DFT results

r2SCAN+rVV10 run on TlNi2Se3 [R-3m, #166] finished: calculated density = 7.41 g/cm³, energy relative to the most stable decomposition products = 9 meV/atom, energy of cohesion = 3.78 eV/atom
PBE run on LiBa2Ir3 [R-3m] finished: calculated density = 11.25 g/cm³, energy relative to the most stable decomposition products = 27 meV/atom, energy of cohesion = 4.68 eV/atom, density of states at the Fermi energy = 0.68 per eV per atom